CsAlO2 (cesium aluminate) (Cmce, no. 64) was studied in r2SCAN+U, where its unit cell volume (Z = 8) equals 593.9 Å³.

Within r2SCAN meta-GGA, β-platinum dioxide is found to have a conventional cell volume of 64.76 Å³ and a number of atoms in the cell of 6.